Task: estimate the r2SCAN result for ordered Hf0.5Ti0.5Ru in Fm-3m, no. 225.
Answer: real dielectric function ε1(633 nm) 15 and imaginary dielectric function ε2(633 nm) 31

Q: What does MS2 give for BiCa2O6Sc in Fm-3m, no. 225?
A: The theoretical minimum direct energy gap is 3.045 eV.

Q: What does r2SCAN give for GaH2Na3O9P2 in C2/m, no. 12?
A: The average Bader volume of Na is 8.5 Å^3, the average Bader volume of Ga is 6.8 Å^3, the average Bader volume of H is 2.1 Å^3, the average Bader volume of P is 2.9 Å^3 and the average Bader volume of O is 16.4 Å^3.

Task: estimate the HSE06 result for Ni3OF5 in Pmn21.
Answer: theoretical minimum direct energy gap 2.85 eV